trigonal As6Ga2InSb3 (space group P3m1, no. 156) by DFT-PBEsol -> volume of the unit cell 339.4 Å³, number of atoms in the cell 12
monoclinic CdCu2S3SeSi (space group Cm, no. 8) by MACE-MPA-0 (machine-learned potential) -> volume of the unit cell (16 atoms) 328.2 Å³
orthorhombic Al2MgN4Si (space group Pmn21, no. 31) by DFT-r2SCAN -> volume of the unit cell 168.0 Å³, number of atoms in the cell 16
cubic PtTc6W (space group Fm-3m, no. 225) by r2SCAN+rVV10 -> volume of the unit cell (32 atoms) 461.4 Å³
orthorhombic IrSc4Te (space group Pnma, no. 62) by DFT-r2SCAN -> volume of the unit cell 522.0 Å³, number of atoms in the cell 24
monoclinic GeMnO5Y (space group C2/c, no. 15) by DFT-r2SCAN -> volume of the unit cell 382.1 Å³, number of formula units Z 4, volume per atom 11.94 Å³
trigonal C2SiZr (space group P3m1, no. 156) by DFT-PBEsol -> volume of the unit cell 105.0 Å³, number of formula units Z 2
tetragonal As4Hg2SiSn (space group I-4, no. 82) by r2SCAN+D3(BJ)-ATM -> volume of the unit cell (16 atoms) 414.7 Å³
orthorhombic Sc6Si2Sn (space group Immm, no. 71) by DFT-r2SCAN -> volume of the unit cell (Z = 4) 765.0 Å³, volume per atom 21.25 Å³
Sn3GeTeS3 (space group Pmn21) by DFT-r2SCAN -> volume of the unit cell 427.4 Å³, number of formula units Z 2
tetragonal BeCu2SnTe4 (space group I-42m, no. 121) by PET-OMat-S (machine-learned potential) -> volume of the unit cell 440.2 Å³, number of formula units Z 2
Sc3Zr2N4 (space group R-3m) by DFT-r2SCAN -> volume of the unit cell (hexagonal axes, Z = 3) 355.9 Å³, volume per atom 13.18 Å³